Crystal; Symmetry; Functional; Result
BaLaTe4; C2/m, monoclinic; r²SCAN+rVV10; "constant-volume heat capacity (Cv, 50 K) 91.2 J/(mol K); constant-volume heat capacity (Cv, 100 K) 129.6 J/(mol K); constant-volume heat capacity (Cv, 200 K) 144.0 J/(mol K); constant-volume heat capacity (Cv, 298 K) 147.0 J/(mol K); constant-volume heat capacity (Cv, 600 K) 148.8 J/(mol K); constant-volume heat capacity (Cv, 1000 K) 149.4 J/(mol K)"
Sc3Ga3Al2; Cmcm, orthorhombic; r2SCAN; "E_hull 46 meV/atom; atomization energy per atom 4.06 eV atom⁻¹; N(E_F) 0.62 per eV per atom; Sommerfeld parameter γ from the bare DOS at E_F 11.76 mJ/(mol K²); D_calc 4.46 g/cm^3"